Computed values

When CoCuSn2 (space group P-3m1) is calculated with PET-OMat-S (machine-learned potential), the conventional cell volume (Z = 1) is 72.39 Å³. We ran DFT-PBEsol on AlIn5Ni3 (space group P3m1) and found that its conventional cell volume (Z = 1) is 166.0 Å³. When As2Be2Sr (space group I4/mmm) is calculated with DFT-HSE06, the conventional cell volume is 184.1 Å³ and the number of atoms in the cell is 10. When HfZr5Ga3N3 (space group Cm) is calculated with GAM, the conventional cell volume (Z = 2) is 389.7 Å³ and the volume per atom is 16.24 Å³. We ran DFT-r2SCAN on Cr5C2Se (space group Cmmm) and found that its conventional cell volume (48 atoms) is 625.9 Å³ and its volume per atom is 13.04 Å³. When Br4MgPb (space group P2/m) is calculated with MACE-MPA-0+D3(BJ) (machine-learned potential), the conventional cell volume is 188.5 Å³ and the number of formula units Z is 1. When IKO6Ti (space group P312) is calculated with DFT-r2SCAN, the conventional cell volume (Z = 1) is 137.0 Å³ and the volume per atom is 15.22 Å³. When CN2Nb3 (space group Cm) is calculated with DFT-r2SCAN, the conventional cell volume (Z = 2) is 132.7 Å³ and the volume per atom is 11.06 Å³. When α-SnO (space group P4/nmm) is calculated with DFT (LDA), the conventional cell volume (Z = 2) is 67.77 Å³. When Se5SiSr2 (space group Cm) is calculated with DFT-PBEsol, the conventional cell volume (Z = 2) is 436.5 Å³. We ran r²SCAN+U+rVV10 on CCoFO3 (space group P2/m) and found that its conventional cell volume (Z = 2) is 160.0 Å³ and its volume per atom is 13.33 Å³. When ScGaN2 (space group R3m) is calculated with DFT-PBEsol, the conventional cell volume (hexagonal axes) is 153.6 Å³, the number of formula units Z is 3 and the volume per atom is 12.80 Å³. When Cu2HfP2 (space group P-3m1) is calculated with DFT-HSE06, the conventional cell volume is 77.17 Å³ and the number of atoms in the cell is 5. When MgSe2Te3Zn4 (space group P1) is calculated with DFT-r2SCAN, the conventional cell volume is 269.8 Å³ and the number of formula units Z is 1. We ran DFT-r2SCAN on Co4Ga3Ti (space group Im-3m) and found that its conventional cell volume is 191.8 Å³ and its number of atoms in the cell is 16. We ran PBE+D3(BJ) on N2SiZn (space group R3m) and found that its conventional cell volume (hexagonal axes, 12 atoms) is 126.2 Å³ and its volume per atom is 10.51 Å³.